DFT results

rocksalt KF by r2SCAN0 -> calculated smallest direct band-gap energy E_g,dir 9.49 eV, theoretical density 2.60 g cm⁻³, formation energy with respect to competing phases -636 meV per atom; vs experiment: band gap = 11.0 eV, density = 2.48 g/cm³ (carobbiite)